First-principles data

We ran r2SCAN+U on monoclinic Ba$_7$CuFe$_6$F$_{34}$ (space group C2/m) and found that its E$_f$ is -3.32 eV per atom.
When orthorhombic LaLuO$_2$Bi$_2$S$_4$ (space group Imma) is calculated with rev-vdW-DF2, the E$_f$ is -1.88 eV per atom.
When orthorhombic Ba$_3$Mg$_4$Pd$_4$ (space group Immm) is calculated with r2SCAN, the E$_f$ is -0.50 eV per atom.
We ran r2SCAN on tetragonal Zr$_2$Pd$_2$Ag$_2$InAl (space group P$\bar{4}$m2) and found that its E$_f$ is -0.50 eV per atom.
When hexagonal InB$_2$N$_3$ (space group P6$_3$/m) is calculated with rVV10, the E$_f$ is -0.55 eV per atom.
We ran r2SCAN on tetragonal SmGdO$_2$Cl$_2$ (space group P4mm) and found that its E$_f$ is -3.40 eV per atom.
When monoclinic La$_4$GeSb (space group P2$_1$/m) is calculated with SevenNet-l3i5 (machine-learned potential) (remark: doubtful: it relaxed to a cell whose proportions differ from the given one's by over 8%), the E$_f$ is -0.77 eV per atom.
We ran r2SCAN on trigonal Ca$_2$SmRh (space group P3m1) and found that its E$_f$ is -0.31 eV per atom.